| Formula | Symmetry | Theory | Elastic tensor component C11 [GPa] | Elastic tensor component C12 [GPa] | Elastic tensor component C13 [GPa] | Elastic tensor component C22 [GPa] | Elastic tensor component C23 [GPa] | Elastic tensor component C33 [GPa] |
|---|---|---|---|---|---|---|---|---|
| RhGa2Ge | Cmcm | r²SCAN | 116 | 108 | 86.1 | 287 | 77.3 | 145 |